DFT (r2SCAN) run on AuNiSc2 [#225] finished: interband imaginary permittivity ε″ at 3 eV = 6.5, interband imaginary permittivity ε″ at 5 eV = 11
DFT (r2SCAN) run on Al2NiTi3O [#227] finished: interband imaginary permittivity ε″ at 0.5 eV = 61, interband imaginary permittivity ε″ at 0.75 eV = 70, interband imaginary permittivity ε″ at 1 eV = 28, interband imaginary permittivity ε″ at 1.25 eV = 23, interband imaginary permittivity ε″ at 1.5 eV = 25, interband imaginary permittivity ε″ at 2 eV = 18
DFT (r2SCAN) run on RhVNb2 [#131] finished: interband imaginary permittivity ε″ at 3 eV = 18, interband imaginary permittivity ε″ at 5 eV = 12
DFT (r2SCAN) run on SnAl2Pd8 [#12] finished: interband imaginary permittivity ε″ at 0.5 eV = 66, interband imaginary permittivity ε″ at 0.75 eV = 41, interband imaginary permittivity ε″ at 1 eV = 27, interband imaginary permittivity ε″ at 1.25 eV = 22, interband imaginary permittivity ε″ at 1.5 eV = 18, interband imaginary permittivity ε″ at 2 eV = 15
DFT (r2SCAN) run on AlNi9Sc2 [#123] finished: interband imaginary permittivity ε″ at 3 eV = 15, interband imaginary permittivity ε″ at 5 eV = 8.8
DFT (r2SCAN) run on AlCu2TeSe2 [#36] finished: interband imaginary permittivity ε″ at 0.5 eV = 30, interband imaginary permittivity ε″ at 0.75 eV = 13, interband imaginary permittivity ε″ at 1 eV = 5.4, interband imaginary permittivity ε″ at 1.25 eV = 4.4, interband imaginary permittivity ε″ at 1.5 eV = 1.2, interband imaginary permittivity ε″ at 2 eV = 0.84
DFT (r2SCAN) run on Ru2MoMg [#225] finished: interband imaginary permittivity ε″ at 3 eV = 30, interband imaginary permittivity ε″ at 5 eV = 10
DFT (r2SCAN) run on YMgAu6 [C2/m] finished: interband imaginary permittivity ε″ at 0.5 eV = 76, interband imaginary permittivity ε″ at 0.75 eV = 58, interband imaginary permittivity ε″ at 1 eV = 42, interband imaginary permittivity ε″ at 1.25 eV = 33, interband imaginary permittivity ε″ at 1.5 eV = 24, interband imaginary permittivity ε″ at 2 eV = 11
DFT (r2SCAN) run on CaBa2AsO6 [#225] finished: interband imaginary permittivity ε″ at 0.5 eV = 4.6, interband imaginary permittivity ε″ at 0.75 eV = 4.2, interband imaginary permittivity ε″ at 1 eV = 2.2, interband imaginary permittivity ε″ at 1.25 eV = 1.4, interband imaginary permittivity ε″ at 1.5 eV = 0.36, interband imaginary permittivity ε″ at 2 eV = 0.11
DFT (r2SCAN) run on Au2Cu2Pt [#65] finished: interband imaginary permittivity ε″ at 0.5 eV = 52, interband imaginary permittivity ε″ at 0.75 eV = 29, interband imaginary permittivity ε″ at 1 eV = 23, interband imaginary permittivity ε″ at 1.25 eV = 18, interband imaginary permittivity ε″ at 1.5 eV = 15, interband imaginary permittivity ε″ at 2 eV = 16
r2SCAN+rVV10 run on TiBaTe3 [#194] finished: interband imaginary permittivity ε″ at 0.5 eV = 12, interband imaginary permittivity ε″ at 0.75 eV = 12, interband imaginary permittivity ε″ at 1 eV = 13, interband imaginary permittivity ε″ at 1.25 eV = 12, interband imaginary permittivity ε″ at 1.5 eV = 9.5, interband imaginary permittivity ε″ at 2 eV = 7.4
DFT (r2SCAN) run on PdFe [#51] finished: interband imaginary permittivity ε″ at 3 eV = 13, interband imaginary permittivity ε″ at 5 eV = 6.4